| Crystal | Method | Remark | Result |
|---|---|---|---|
| 6H-SiC(0001)/LaZn₅ interface | r²SCAN | - | interface energy 1.72 J/m² |
| CaPtO₃(010) covered by NbPd₃(101) | r²SCAN+rVV10 | this method failed a lab check: work of separation | work of separation 5.72 J/m² |